DFT results

[r²SCAN] Co4MnSe8 (F-43m): formation energy per atom = -0.39 eV/atom
[r²SCAN] Ba2Ag5In4 (Fmmm): formation energy per atom = -0.29 eV/atom
[r²SCAN] AuTa3O8 (Ibam): formation energy per atom = -2.65 eV/atom
[r²SCAN] Zr3Rh4Al8 (Fm-3m): formation energy per atom = -0.91 eV/atom
[r2SCAN+D3(BJ)] ScZrAuZn (P4mm): formation energy per atom = -0.53 eV/atom
[r2SCAN+rVV10] Fr2K3H5 (C2/m): formation energy per atom = -0.26 eV/atom
[BEEF-vdW] Co2InGe (Fm-3m): formation energy per atom = 0.13 eV/atom
[RPA@r2SCAN] CaSe3 (Aea2): formation energy per atom = -1.04 eV/atom